[DFT (PBEsol)] half-Heusler LiZnAs [F-43m]: GH = 44.01 GPa, Young's modulus (Voigt–Reuss–Hill average) = 106.2 GPa, C11 = 110.1 GPa, C12 = 35.63 GPa, C44 = 49.18 GPa
[DFT (PBE)] B2 IrAl [Pm-3m], at 2.5 GPa: compression modulus = 241 GPa
[PET-OMAD-S (machine-learned potential)] Li2InGaTe4 [I-4]: enthalpy of formation = -0.58 eV per atom
[r2SCAN meta-GGA] CsIrSn4 [I4/mcm]: magnetic moment = 0.00 Bohr magnetons per atom
[r2SCAN+D4] HSCl [P-4]: theoretical smallest valence-to-conduction band separation at the same k-point = 3.50 eV
[r2SCAN meta-GGA] Li2PdGa [F-43m]: α_sol (flat surface) = 17 %, negative of the ratio of the real to the imaginary part of the permittivity at 633 nm = 4.02, optical reflectivity at a wavelength of 633 nm = 89 %, daylight transmittance at a film thickness of 10 nm = 55 %, reflectance difference between polarizations at 633 nm = 0 points, second-highest principal plasma energy divided by the highest = 1
[r2SCAN meta-GGA] L12 MgAg3 [Pm-3m], -0.8% biaxial strain parallel to (001): electronic DOS in a window of about ±0.2 eV centered on the Fermi energy = 0.266 states/eV per atom, ⟨vF⟩ = 13.26 10⁵ m/s, Drude plasma energy ħω_p averaged over directions = 8.932 eV, basal-plane Drude plasma energy ħω_p = 8.883 eV, intraband plasma energy for polarisation parallel to the c axis = 9.029 eV, product of resistivity and electron mean free path, averaged over directions = 8.655 10⁻¹⁶ Ω m²
[CHGNet 0.3.0+D3(BJ) (machine-learned potential)] 4H-SnSe2, atomically thin sheet, 3 monolayers: cleavage energy Ecl = 0.40 J m⁻²
[r2SCAN+U+rVV10] V2O3F3 [Pm]: highest magnetic moment on any atom = 0.72 Bohr magnetons, μ0M = 0.00 T, E(lowest non-FM order) − E(FM) = -15 meV per magnetic atom
[BLYP] La2O2Se [P-3m1], uniaxial strain ε = +2.25% along [0001]: effective mass of electrons = 0.88 mₑ
[DFT (PBE)] AgAsS2 [Cc]: enthalpy of formation = -0.10 eV per atom
[r2SCAN meta-GGA] NaVO3 [Pnma]: density ρ = 2.78 g/cm³, cohesive energy = 5.34 eV per atom; vs observed: density = 2.877 g/cm³ (β, metamunirite, synthetic, specific gravity)